First-principles data

- Ga7N3P2Sb2 (R3m): DFT (r2SCAN) unit cell volume (hexagonal axes, 42 atoms) 771.4 Å³
- Al2Ni4Ti3 (P-3m1): DFT (r2SCAN) unit cell volume 116.5 Å³, number of formula units Z 1
- Hg8SeTe7 (P-4m2): Stillinger-Weber (force field) unit cell volume 527.3 Å³, number of formula units Z 1, volume per atom 32.95 Å³
- CrMo3Zr2 (R-3m): hybrid DFT (HSE06) unit cell volume (hexagonal axes) 309.8 Å³, number of formula units Z 3, volume per atom 17.21 Å³
- In24S48SbSc7 (R3): r²SCANh unit cell volume (hexagonal axes) 5287 Å³, number of formula units Z 3
- HfO8TiZr2 (Pm): DFT-PBE unit cell volume 120.7 Å³, number of formula units Z 1
- TiGa3Si2 (Imm2): DFT (r2SCAN) unit cell volume 2654 Å³, number of formula units Z 26
- stage-1 C6Li: MACE-MPA-0 (machine-learned potential) unit cell volume 59.53 Å³, number of atoms in the cell 7, volume per atom 8.504 Å³
- dizirconium carbide (Zr2C) (P-3m1): r²SCAN+rVV10 unit cell volume 104.2 Å³, number of atoms in the cell 6, volume per atom 17.37 Å³
- Co2In2LaY3 (Cm): DFT (r2SCAN) unit cell volume (Z = 2) 393.9 Å³, volume per atom 24.62 Å³
- ordered Ge0.1Si0.9 (I-4m2): hybrid DFT (HSE06) unit cell volume (20 atoms) 407.4 Å³
- BeK3Sb3Zn2 (P-62m): DFT (r2SCAN) unit cell volume (Z = 1) 271.8 Å³
- ZrNbSi (P3m1): DFT-PBE unit cell volume (3 atoms) 58.59 Å³
- YC (C2/m): DFT (r2SCAN) unit cell volume 157.8 Å³, number of atoms in the cell 8
- GeO4Sn2Zn (P4mm): rev-vdW-DF2 unit cell volume (Z = 1) 134.7 Å³
- IrPtGeSi (Pmn21): DFT-PBE unit cell volume 124.9 Å³, number of atoms in the cell 8, volume per atom 15.61 Å³